{"formula": "3C-silicon carbide", "case": "(001) biaxial strain, ε = +1%", "xc": "r2SCAN", "hole effective mass (harmonic mean over directions) [m_0]": 0.455, "lab value": "unstrained SiC (3C, F-43m): hole mass 0.45 m_e"}
{"formula": "NaCl-type cesium fluoride", "case": "under an applied pressure of 3 GPa", "xc": "PBE", "hole effective mass (harmonic mean over directions) [m_0]": 1.753, "VRH shear modulus G [GPa]": 11.49, "Young's modulus E in the Hill approximation [GPa]": 31.10, "elastic stiffness coefficient c11 [GPa]": 67.74, "elastic stiffness coefficient c12 [GPa]": 19.13, "lab value": "CsF (Fm-3m) at ambient pressure: C11 50.8 GPa (300 K); CsF (NaCl structure, Fm-3m) at ambient pressure: shear modulus 9.61 GPa (polycrystal, 298 K, Voigt-Reuss-Hill average of single-crystal constants, from single-crystal elastic constants), Young's modulus 25.41 GPa (polycrystal, 298 K, Voigt-Reuss-Hill average of single-crystal constants, from single-crystal elastic constants), C12 13.8 GPa"}